{"compound": "Ba2TaMoN5", "space_group": "Cmc21", "method": "r²SCAN", "vibrational Helmholtz energy A_vib at 50 K [meV/atom]": 62, "vibrational Helmholtz energy A_vib at 100 K [meV/atom]": 59, "vibrational Helmholtz energy A_vib at 200 K [meV/atom]": 46, "vibrational Helmholtz energy A_vib at 298 K [meV/atom]": 25, "vibrational Helmholtz energy A_vib at 600 K [meV/atom]": -76, "vibrational Helmholtz energy A_vib at 1000 K [meV/atom]": -266}